r²SCAN+U gives MnO6P2 (C2/c) a Θ_CW of -8.5 K.

r²SCAN+U shifted to the HSE06 gap predicts that Cs2VO(P2O7) (Pnma) has a photon energy at which the direct absorption coefficient reaches 1 μm⁻¹ of 4.52 eV, a calculated offset of the absorption onset above the band gap of 0.12 eV, a photon energy at which the direct absorption coefficient reaches 10 μm⁻¹ of 6.86 eV, an α_dir(589 nm) of 0.00 per μm and an ideal solar conversion efficiency of a 0.5 micron thick PV cell without phonon-assisted absorption of 0.0 %.